{"formula": "NbSeBr", "sg": "R3m", "xc": "r2SCAN+D4", "unit-cell volume (hexagonal axes) [Å³]": 204.2, "number of atoms in the cell": 9}
{"formula": "Li2ZnBr2Cl2", "sg": "Cmm2", "xc": "SG4", "unit cell volume [Å³]": 351.6, "number of atoms in the cell": 14}
{"formula": "Cu4CdHgBr8", "sg": "Amm2", "xc": "hybrid DFT (HSE06)", "conventional cell volume (28 atoms) [Å³]": 800.5}
{"formula": "LaCu2InO4", "sg": "P-3m1", "xc": "DFT-PBEsol", "volume of the unit cell [Å³]": 126.9, "number of formula units Z": 1}
{"formula": "C3HS2Cl3", "sg": "P-1", "xc": "r2SCAN+D4", "volume of the conventional unit cell [Å³]": 343.1, "number of atoms in the cell": 18}
{"formula": "Al4NP3", "sg": "Amm2", "xc": "GFN1-xTB (tight binding)", "volume of the unit cell (Z = 2) [Å³]": 309.7}
{"formula": "MgCdPb2O4", "sg": "P4mm", "xc": "DFT (LDA)", "volume of the conventional unit cell (8 atoms) [Å³]": 133.8, "volume per atom [Å³]": 16.73}
{"formula": "copper indium telluride", "sg": "I-42d", "xc": "SevenNet-0 (machine-learned potential)", "cell volume V [Å³]": 499.0, "number of atoms in the cell": 16}
{"formula": "LiSbO2", "sg": "P4/nmm", "xc": "hybrid DFT (HSE06)", "unit cell volume (8 atoms) [Å³]": 108.6}
{"formula": "YPt2Al", "sg": "R-3m", "xc": "DFT-PBEsol", "cell volume (hexagonal axes) [Å³]": 222.9, "number of atoms in the cell": 12}
{"formula": "β-cobalt aluminide", "xc": "DFT-PBEsol", "volume of the unit cell (Z = 1) [Å³]": 22.44}
{"formula": "scandium antimonide", "sg": "P63/mmc", "xc": "SevenNet-l3i5 (machine-learned potential)", "unit cell volume (8 atoms) [Å³]": 206.4, "volume per atom [Å³]": 25.80}